Simulation summary

## (10-10) InLaO6Te surface (space group P312), La termination above 2 O, from the bulk band edges
HSE06 results
surface electron affinity: 1.37 eV

## ordered Zn0.5Cd0.5Te (space group Pmc21)
PBEsol results
volume: 30.9 Å³/atom

## ordered Mg0.5Zn0.5Te (space group P3m1)
r2SCAN+rVV10 results
electron mass (in the ab plane): 0.13 m_e
electron mass (along c): 0.23 m_e

## As2HfO7 (space group P21/c), As_{Hf}
r2SCAN with HSE06 band edges results
transition level above valence band (+1/-1): 3.30 eV
transition level below conduction band (+1/-1): 2.95 eV

## AgGa4PdY2 (space group Amm2)
r²SCAN results
wavelength (dip in reflectance): 410 nm
reflectance (dip in reflectance): 46 %

## La2O4Zn (space group C2/m)
r²SCAN results
hole mass (along a): 2.1 m_e
hole mass (along b): 3.5 m_e
hole mass (normal to the ab plane): 4.8 m_e

## PtRu (space group I41/amd)
PBEsol results
density of states within about 0.2 eV of the Fermi level: 1.021 states/eV per atom
mean Fermi velocity: 4.698 10⁵ m/s
Drude plasma energy (mean over directions): 6.908 eV
Drude plasma energy (in the basal plane): 7.597 eV
Drude plasma energy (along c): 5.264 eV
resistivity times mean free path, ρλ (mean over directions): 5.745 10⁻¹⁶ Ω m²

## In3Al2P2Bi3 (space group R3m)
r²SCAN results
volume: 30.6 Å³/atom

## (111) Heusler GeMnRu2 surface, a half layer of Ru termination above Ge and, on the other side, a half layer of Ru termination above Mn
r²SCAN results
mean surface energy: 2.55 J/m²
mean tensile surface stress averaged over directions: 2.2 N/m

## YAu2GaAl (space group P4/nmm), -0.8% biaxial strain in the (001) plane
PET-MAD-S 1.6 (machine-learned potential) results
volume: 19.3 Å³/atom

## Fr2LiS4Ta (space group Fddd)
r2SCAN+rVV10 results
mean Bader basin volume (Fr): 44.1 Å³
mean Bader basin volume (Li): 3.4 Å³
mean Bader basin volume (Ta): 14.5 Å³
mean Bader basin volume (S): 37.9 Å³

## C2CrMoTiV (space group P4mm)
r²SCAN results
density: 6.731 g/cm³
mean distance to the nearest neighbour: 1.989 Å
lattice constant a: 3.068 Å
lattice constant c: 7.098 Å
mean distance from the Ti site to its 5 nearest neighbours: 2.153 Å